We ran PBE on Lu3Pt4 (space group #148) and found that its volume is 19.8 Å³ per atom.
When NaNi2As2 (space group #139) is calculated with BEEF-vdW, the net moment is 0.00 μB per atom.
When CuGaBr4 (space group #112) is calculated with PBE, the density is 3.91 g/cm³, the energy above competing phases is -34 meV/atom and the cohesive energy is 2.62 eV/atom.
We ran r2SCAN+U on Al2VO4 (space group #74) and found that its density is 4.17 g/cm³.